Computed values

According to r2SCAN, SrGeS2 [Pm] has an energy above hull of 68 meV/atom, a cohesive energy of 4.26 eV/atom and a density of 3.96 g/cm³.
At the r2SCAN level, Sr2Ta2O7 [Cmcm] shows an energy above hull of 0.0 meV/atom, a cohesive energy of 6.91 eV/atom, a density of 6.99 g/cm³ and a formation energy with spin-orbit coupling of -3.328 eV/atom.
According to r2SCAN+rVV10, SbPS [P1] has an energy above hull of 116 meV/atom, a cohesive energy of 3.20 eV/atom, a density of 3.88 g/cm³ and a formation energy with spin-orbit coupling of -0.058 eV/atom.
At the r2SCAN+rVV10 level, SnHCl3 [P2_1/c] shows an energy above hull of 30 meV/atom, a cohesive energy of 2.90 eV/atom, a density of 2.84 g/cm³ and a formation energy with spin-orbit coupling of -0.948 eV/atom.
At the r2SCAN level, YRhTeO6 [P-31c] shows an energy above hull of 0.0 meV/atom, a cohesive energy of 5.13 eV/atom, a density of 6.11 g/cm³ and a formation energy with spin-orbit coupling of -1.912 eV/atom.
At the r2SCAN+rVV10 level, Tl5ICl8 [I-4] shows an energy above hull of 77 meV/atom, a cohesive energy of 2.66 eV/atom, a density of 5.70 g/cm³ and a formation energy with spin-orbit coupling of -0.908 eV/atom.
At the r2SCAN+rVV10 level, KTl2NpBr6 [P21/c] shows an energy above hull of 46 meV/atom, a cohesive energy of 3.48 eV/atom, a density of 5.47 g/cm³ and a formation energy with spin-orbit coupling of -1.479 eV/atom.
According to r2SCAN+rVV10, Rb2LiNp2S6 [C2/m] has an energy above hull of 82 meV/atom, a cohesive energy of 4.48 eV/atom, a density of 4.48 g/cm³ and a formation energy with spin-orbit coupling of -1.622 eV/atom.
According to r2SCAN+U, Ni5V2O8(OH)4 [C2/m] has an energy above hull of 0.0 meV/atom and a density of 4.52 g/cm³.
According to r2SCAN, Li2BiNpSe4 [P2/m] has an energy above hull of 12 meV/atom, a cohesive energy of 3.77 eV/atom, a density of 6.56 g/cm³ and a formation energy with spin-orbit coupling of -1.212 eV/atom.
According to r2SCAN, SrPaS3 [Pnma] has an energy above hull of 16 meV/atom, a cohesive energy of 5.55 eV/atom and a density of 5.53 g/cm³.
At the r2SCAN level, rock-salt CuBr shows an energy above hull of 199 meV/atom, a cohesive energy of 2.79 eV/atom and a density of 6.21 g/cm³. Experiment gives CuBr (F-43m) a cohesive energy of 2.9 eV per atom. Experiment gives CuBr (sphalerite, F-43m) a density of 5.06 g/cm³.
According to r2SCAN+U, CuFeAsO6 [C2/c] has an energy above hull of 140 meV/atom and a density of 5.43 g/cm³.
According to r2SCAN, TlEuMo2O8 [Pbcn] has an energy above hull of 0.0 meV/atom, a cohesive energy of 5.48 eV/atom, a density of 5.79 g/cm³ and a formation energy with spin-orbit coupling of -2.285 eV/atom.
According to r2SCAN+rVV10, EuGa2Se4 [Cccm] has an energy above hull of 7 meV/atom, a cohesive energy of 3.95 eV/atom and a density of 5.57 g/cm³. When EuGa2Se4 (orthorhombic, Fddd) is measured, the density is 5.48 g/cm³ (X-ray density).
At the r2SCAN+U level, YAcNpO6 [P-31c] shows an energy above hull of 9 meV/atom and a density of 7.20 g/cm³.
At the r2SCAN+rVV10 level, WS2 [P-6m2] shows an energy above hull of 8 meV/atom, a cohesive energy of 5.76 eV/atom, a density of 7.35 g/cm³ and a formation energy with spin-orbit coupling of -0.884 eV/atom. Experiment gives WS2 (P63/mmc) a cohesive energy of 5.71 eV per atom (heats of formation). Experiment gives WS2 (hexagonal, P63/mmc) a formation enthalpy of -259.4 kJ/mol (298 K). Experiment gives WS2 (tungstenite, P63/mmc) a density of 7.7325 g/cm³ (X-ray).
At the r2SCAN+rVV10 level, RbPuGeTe3 [P2_1/m] shows an energy above hull of 38 meV/atom, a cohesive energy of 3.64 eV/atom, a density of 5.81 g/cm³ and a formation energy with spin-orbit coupling of -0.936 eV/atom.
According to r2SCAN+rVV10, KLiNp2Br8 [P-1] has an energy above hull of 96 meV/atom, a cohesive energy of 3.86 eV/atom, a density of 4.73 g/cm³ and a formation energy with spin-orbit coupling of -1.797 eV/atom.
According to r2SCAN+rVV10, Rb2Sc2NpTe6 [C2/m] has an energy above hull of 31 meV/atom, a cohesive energy of 4.10 eV/atom, a density of 5.13 g/cm³ and a formation energy with spin-orbit coupling of -1.362 eV/atom.
According to r2SCAN+rVV10, FrH2 [C2/m] has an energy above hull of 19 meV/atom, a density of 4.77 g/cm³ and a formation energy with spin-orbit coupling of -0.136 eV/atom.
At the r2SCAN+rVV10 level, C32H28Cl2CuN4O2 [P-1] shows an energy above hull of 204 meV/atom, a cohesive energy of 5.08 eV/atom and a density of 1.58 g/cm³.
At the r2SCAN+U level, CuMg30VO32 [Pmmm] shows an energy above hull of 30 meV/atom and a density of 3.76 g/cm³.
At the r2SCAN level, GeSi [P-6m2] shows an energy above hull of 24 meV/atom, a cohesive energy of 4.25 eV/atom and a density of 3.92 g/cm³.